DFT results

Nb3VAu2 [P1] was studied in DFT-PBEsol, where its cell volume equals 98.87 Å³ and its number of atoms in the cell equals 6. Within PET-OMat-S (machine-learned potential), ScF3 [R-3c] is found to have a cell volume (hexagonal axes, 24 atoms) of 402.6 Å³. I1 Mg2 P1 [P3m1] was studied in PBE+D3+SOC, where its cell volume (Z = 1) equals 101.8 Å³. KNaIn₂Br₄ (potassium sodium indium bromide) [P2/m] was studied in MACE-MPA-0 (machine-learned potential), where its cell volume equals 288.3 Å³, its number of formula units Z equals 1 and its volume per atom equals 36.04 Å³. CrMnFe₄As₂ (chromium manganese iron arsenide) [P4/nmm] was studied in DFT (r2SCAN), where its cell volume (Z = 2) equals 221.6 Å³. CaC2-type LaC₂ was studied in DFT (r2SCAN), where its cell volume equals 102.8 Å³ and its number of atoms in the cell equals 6. Within DFT-PBE, Ba4 Cl4 F1 H3 [I4̄2m] is found to have a cell volume of 573.6 Å³ and a number of formula units Z of 2. Hf1 O4 Si1 [Cmmm] was studied in DFT-PBEsol, where its cell volume (Z = 2) equals 121.9 Å³ and its volume per atom equals 10.16 Å³.